DFT results

Within r2SCAN, Sc4IrCoNi2 (space group R-3m) is found to have a volume of the conventional unit cell (hexagonal axes) of 376.8 Å³ and a number of formula units Z of 3.
Within r2SCAN, Rb5CuO2Te (space group P4/mmm) is found to have a unit-cell volume (Z = 1) of 296.4 Å³ and a volume per atom of 32.94 Å³.
BaCaRu2O6 (space group I-42m) was studied in SevenNet-0 (machine-learned potential), where its unit-cell volume equals 253.5 Å³ and its number of formula units Z equals 2.
vacancy-ordered double perovskite Cs2PtBr6 was studied in PBEsol, where its unit cell volume equals 1199 Å³ and its number of atoms in the cell equals 36.